Computed values

Task: estimate the r²SCAN result for CoNiZnGe (space group F-43m).
Answer: reflectance (450 nm) 47 %, reflectance (550 nm) 46 %, reflectance (633 nm) 46 % and reflectance (650 nm) 46 %

Task: estimate the r²SCAN result for Ni3Rh3S8 (space group R-3m).
Answer: largest spin moment within a sphere 0.60 μB

Task: estimate the r2SCAN+rVV10 result for CsAgTcCl6 (space group P-31c).
Answer: quadrupole coupling size (Cl) 28.4 MHz and highest NQR line (Cl) 14.4 MHz

Q: What does r²SCAN give for Y4Zr3O12 (space group P-1)?
A: The elastic constant (C11) is 276 GPa, the elastic constant (C12) is 133 GPa, the elastic constant (C13) is 126 GPa, the elastic constant (C22) is 295 GPa, the elastic constant (C23) is 109 GPa and the elastic constant (C33) is 231 GPa.

Q: What does r²SCAN give for Ir3Al4 (space group R-3m)?
A: The formation energy is -0.9 eV per atom.

Q: What does r2SCAN+rVV10 give for LiSc2Te4 (space group R-3m)?
A: The density is 5.16 g/cm³, the energy above competing phases is 77 meV/atom, the cohesive energy is 4.08 eV/atom and the states at Fermi level is 0.34 per eV per atom.

Task: estimate the r2SCAN+rVV10 result for Tm(0001) (P63/mmc) deposited on Co2FeSi(111) (Fm-3m).
Answer: work of separation 4.66 J/m², shortest distance across 2.39 Å and contact potential -0.953 eV

Task: estimate the r2SCAN with spin–orbit coupling result for holes in YAsS (space group Pnma) (remark: The undoped crystal's own electrons and holes change the coefficient by 10 μV/K or more up to 10¹⁹ per cm³ at 300 K, up to 10¹⁹ at 600 K and up to 10²⁰ at 900 K, and the second set's often at heavier doping and lower temperature too. Those values, of which some even have their sign reversed, hang on the gap, and on giving electrons and holes the same relaxation time. r2SCAN usually makes a gap too narrow).
Answer: Seebeck coefficient at 900 K (doping 1e+18 per cm³) -66 μV/K, Seebeck coefficient at 900 K (doping 1e+19 per cm³) -44 μV/K, Seebeck coefficient at 900 K (doping 1e+20 per cm³) 87 μV/K and Seebeck coefficient at 900 K (doping 1e+21 per cm³) 98 μV/K

Task: estimate the r²SCAN result for InGa3N4 (space group P3m1) (at 600 K).
Answer: lattice thermal conductivity within one 100 nm grain (a) 24 W/(m K), lattice thermal conductivity within one 100 nm grain (b) 24 W/(m K) and lattice thermal conductivity within one 100 nm grain (c) 9.6 W/(m K)

Task: estimate the DFT-LDA result for Ca2S5O (space group C2).
Answer: formation energy -1.2 eV per atom

Q: What does r²SCAN give for MgIrF6 (space group R-3)?
A: The shear modulus (Hill average) is 28.53 GPa, the Young's modulus (Hill average) is 66.07 GPa, the elastic constant C11 is 59.46 GPa, the elastic constant C12 is -2.67 GPa, the elastic constant C13 is 30.49 GPa and the elastic constant C33 is 88.83 GPa.

Q: What does an optimally tuned hybrid with spin-orbit coupling give for YLF (space group I41/a)?
A: The calculated band gap is 13.4 eV.
In experiments on it, the band gap is 10.48 eV.

Task: estimate the r²SCAN result for the (10-10) LiPt3B surface (space group P-62m).
Answer: work function 4.7 eV

Q: What does r2SCAN+DMFT at 600 K with a fixed double counting, paramagnetic give for La6MnTe2 (space group P-62m) (double counting: fixed, bands: r2scan, kelvin: 600)?
A: The paramagnet's gap by DMFT is 0.0 eV, the lasting local moment by DMFT is 3.01 μB and the instantaneous local moment by DMFT is 3.34 μB.

Task: estimate the HSE result for electrons in TbCl2F (space group C2/c).
Answer: Seebeck coefficient at 600 K (doping 1e+18 per cm³) -742 μV/K, Seebeck coefficient at 600 K (doping 1e+19 per cm³) -544 μV/K, Seebeck coefficient at 600 K (doping 1e+20 per cm³) -349 μV/K and Seebeck coefficient at 600 K (doping 1e+21 per cm³) -169 μV/K

Q: What does Boltzmann equation in r2SCAN give for cesium hexabromostannate (space group Fm-3m)?
A: The mean width of the phonons, as a share of their frequency, at 300 K by the Boltzmann equation in r2SCAN is 8.57 %.

Q: What does r²SCAN give for ScZr14Nb (space group Amm2)?
A: The resistivity times mean free path along worst axis is 39.9 ×10⁻¹⁶ Ω m².

Q: What does HSEsol give for LuAuAl (space group P31m)?
A: The density of states within about 0.4 eV of the Fermi level is 0.397 states/eV per atom.

Q: What does r2SCAN+rVV10 give for ThSbSe (space group P4/nmm)?
A: The absorption of a small sphere in water (400 to 700 nm) is 14 μm²/μm³ and the absorption of a small sphere in water (700 to 1350 nm) is 8.5 μm²/μm³.

Q: What does HSE give for N_O in melt-quenched amorphous Si33.33O66.67 (at.%) (mean over sites) (remark: this method missed its lab check; a learned potential made the glass; HSE06 spreads holes too much in silica)?
A: The vertical level above valence band (charge +1 to 0) is 3.91 eV, the vertical level below conduction band (charge +1 to 0) is 3.58 eV, the vertical level above valence band (charge 0 to -1) is 5.24 eV, the vertical level below conduction band (charge 0 to -1) is 2.25 eV, the vertical level above valence band (charge -1 to 0) is 2.50 eV and the vertical level below conduction band (charge -1 to 0) is 4.99 eV.

Q: What does rVV10 give for neutral Vac_Br (site 3 of 3) in NbSeBr3 (space group P2/c) (40-atom cell, from the pure elements)?
A: The formation energy is 2.5 eV.

Q: What does r2SCAN+rVV10 give for RbAgTiTe3 (space group P21/m)?
A: The mean Bader charge (Rb) is 0.78 e, the mean Bader charge (Ag) is 0.05 e, the mean Bader charge (Ti) is 1.54 e and the mean Bader charge (Te) is -0.79 e.

Q: What does GGA-PBEsol give for Fe6BSi2 (space group P-62m)?
A: The elastic constant C13 is 167.2 GPa, the elastic constant C33 is 251.1 GPa, the elastic constant C44 is 148.7 GPa, the largest spin moment on one atom is 2.169 μB, the Poisson's ratio (Hill average) is 0.302 and the longitudinal speed of sound in a polycrystal is 6.989 km/s.

Task: estimate the r²SCAN result for Fr2TlF3 (space group Cmcm) (remark: without LO-TO splitting).
Answer: highest zone-center phonon 295 cm⁻¹